Computed values

Q: What does HSE06 give for Sb$_{2}$TeSe$_{2}$ (R3m)?
A: The calculated direct gap E$_{g}$^dir is 0.64 eV.

Q: What does HSE06 give for K2Rh2NpS6 (C2/m)?
A: The calculated direct gap E$_{g}$^dir is 2.25 eV.

Q: What does HSE06 give for As$_{2}$TeSe$_{2}$ (R3m)?
A: The calculated direct gap E$_{g}$^dir is 0.93 eV, the calculated band gap with SOC is 0.70 eV and the calculated lowest direct energy gap with spin–orbit effects is 0.76 eV.
In experiments on As2TeSe2 (amorphous), the optical gap is 1.01 eV (optical absorption edge).

Q: What does HSE06 give for K$_{2}$CdUS$_{4}$ (P2/m)?
A: The calculated direct gap E$_{g}$^dir is 2.59 eV.